Simulation summary

Q: What does DFT-r2SCAN give for AlZr$_{2}$C [R-3m]?
A: The electron phonon coupling lambda is 0.37, the three lowest branches share of lambda is 59 %, the superconducting temperature is 0.13 K, the superconducting temperature anisotropic is 0.31 K, the superconducting temperature by McMillan's formula is 0.16 K and the superconducting temperature by Allen and Dynes formula is 0.17 K.

Experiment gives Pd1.5Te2 (alloy) a superconducting temperature of 2.21 K.
Task: estimate the DFT-r2SCAN result for Pd3Te4 [Fd-3m].
Answer: electron phonon coupling lambda 0.45, three lowest branches share of lambda 19 %, superconducting temperature 0.39 K, superconducting temperature anisotropic 0.43 K, superconducting temperature by McMillan's formula 0.47 K and superconducting temperature by Allen and Dynes formula 0.47 K